First-principles data

formula	space group	method	result
Co5Cu7	Cmmm	EAM (force field)	unit cell volume 276.4 Å³; number of atoms in the cell 24
CsLi2F3	I4/mmm	GGA-PBEsol	cell volume V 159.1 Å³; number of atoms in the cell 12